First-principles data

DFT-r2SCAN predicts that MnFeSi2 (No. 4) has a highest zone-centre vibrational wavenumber excluding the longitudinal-optical (LO) shift of 461 cm^-1.